Simulation summary

r²SCAN predicts that monoclinic Be7 F2 O6 [Cm] has a net magnetic moment of 0.00 μB/formula unit.
GGA-PBE gives trigonal Al3 Co1 Ir4 [P3m1] (remark: another spin order may be lower) a net magnetic moment of 0.99 μB/formula unit.
r²SCAN predicts that rhombohedral Ir1 Mg2 Mn1 O6 [R3] has a net magnetic moment of 2.0 μB/formula unit.
r²SCAN gives orthorhombic Ba2 Ga1 Rb1 Se4 [Pnma] a net magnetic moment of 0.00 μB/formula unit.
optB88-vdW gives orthorhombic Mg2 N2 Ni1 [Fmmm] a net magnetic moment of 0.00 μB/formula unit.
r²SCAN+U gives rhombohedral Ba1 Cr1 Fe1 O8 Rb2 [R3m] a net magnetic moment of 0.00 μB/formula unit.
r²SCAN gives U3BiN [Pm-3m] (remark: the magnetic order is undecided) a net magnetic moment of 10.8 μB/formula unit.
r²SCAN predicts that BaSrMg2Ta2N6 [Pmmn] has a net magnetic moment of 0.00 μB/formula unit.
r²SCAN gives monoclinic Ac1 Cu1 I1 O6 [C2] a net magnetic moment of 1.00 μB/formula unit.
r²SCAN+rVV10 gives hexagonal Ni3 Pd1 Sb3 [P6<sub>3</sub>/mmc] a net magnetic moment of 0.00 μB/formula unit.
r²SCAN predicts that trigonal As1 S36 Ti19 [P-3m1] has a net magnetic moment of 0.00 μB/formula unit.
GGA-PBEsol predicts that orthorhombic Cu1 Fe1 Si1 [Cmcm] has a net magnetic moment of 0.00 μB/formula unit.